Calculated properties

Within r²SCAN, monoclinic copper magnesium oxide Cu$_4$MgO$_3$ [#11] is found to have a cell volume of 498.2 Å³ and a number of atoms in the cell of 48.
Within PET-OMat-S (machine-learned potential), tetragonal Co-Cu compound CoCu$_3$ [#123] is found to have a cell volume of 46.34 Å³ and a number of atoms in the cell of 4.
orthorhombic Ti-Nb-Al compound TiNbAl$_6$ [#65] was studied in r²SCAN, where its cell volume equals 250.9 Å³ and its number of atoms in the cell equals 16.
cubic ErCu3Ni4O12 (erbium copper nickel oxide) [Im-3, #204] was studied in r²SCAN, where its cell volume (40 atoms) equals 364.0 Å³ and its volume per atom equals 9.100 Å³.
monoclinic Al$_3$In$_3$P$_4$As$_2$ [#8] was studied in MACE-MPA-0+D3(BJ) (machine-learned potential), where its cell volume equals 568.6 Å³, its number of atoms in the cell equals 24 and its volume per atom equals 23.69 Å³.
Within GGA-PBE, MnNiTi2O6 [R3] (remark: not the ground state) is found to have a cell volume (hexagonal axes, Z = 3) of 318.2 Å³.
monoclinic ordered W$_{0.5}$Mo$_{0.5}$Si$_2$ [#12] was studied in PET-OMat-S (machine-learned potential), where its cell volume equals 163.5 Å³ and its number of atoms in the cell equals 12.
Within r2SCAN+rVV10, monoclinic potassium strontium tin chloride KSrSnCl$_5$ [#15] is found to have a cell volume of 1042 Å³ and a number of atoms in the cell of 32.
Within GGA-PBEsol, Sn3SSeTe [P3m1] is found to have a cell volume (Z = 1) of 159.7 Å³.
Within revTPSS, CoHgPb4 [I422] is found to have a cell volume of 295.1 Å³, a number of formula units Z of 2 and a volume per atom of 24.59 Å³.
monoclinic HgSbOSe [#5] was studied in LDA, where its cell volume equals 320.5 Å³, its number of formula units Z equals 4 and its volume per atom equals 20.03 Å³.
Within PET-OMAD-S (machine-learned potential), orthorhombic ordered Ba$_{0.5}$Ca$_{0.5}$Si$_2$ [#20] is found to have a cell volume of 549.7 Å³ and a number of atoms in the cell of 24.
orthorhombic palladium nickel silicide PdNiSi$_2$ [#26] was studied in PET-OMat-S (machine-learned potential), where its cell volume (Z = 2) equals 108.4 Å³ and its volume per atom equals 13.54 Å³.
tetragonal tantalum vanadium silicide TaVSi [#129] was studied in r²SCAN, where its cell volume equals 87.21 Å³ and its number of formula units Z equals 2.
Within r²SCAN, monoclinic BiPbO$_2$F [#8] is found to have a cell volume (Z = 2) of 176.1 Å³.
orthorhombic Cu-Co-Ni compound CuCo$_2$Ni [#25] was studied in GGA-PBE, where its cell volume equals 44.62 Å³ and its number of formula units Z equals 1.
monoclinic mercury aluminum gallium selenide Hg$_2$AlGa$_3$Se$_4$ [#8] was studied in LDA, where its cell volume equals 504.4 Å³ and its number of formula units Z equals 2.
orthorhombic rhodium indium germanide Rh$_2$InGe$_3$ [#42] was studied in GGA-PBE, where its cell volume equals 411.8 Å³ and its number of formula units Z equals 4.
trigonal rubidium mercury thallium chloride RbHgTlCl$_6$ [#149] was studied in GGA-PBEsol, where its cell volume equals 289.4 Å³ and its number of formula units Z equals 1.
Na2Al2SeS3 [P1] was studied in PET-OMat-S (machine-learned potential), where its cell volume (8 atoms) equals 193.1 Å³.
Within r²SCAN, tetragonal silver tin arsenide AgSn$_5$As$_4$ [#139] is found to have a cell volume of 477.4 Å³ and a number of formula units Z of 2.
Within r²SCAN, YAlGeO5 [Pbam] is found to have a cell volume of 338.2 Å³ and a number of formula units Z of 4.
Zr2TiV6Mn3 [Immm] was studied in MACE-MPA-0 (machine-learned potential), where its cell volume (24 atoms) equals 342.4 Å³.
BaCaLa [P4/nmm] was studied in r²SCAN, where its cell volume (Z = 2) equals 287.4 Å³.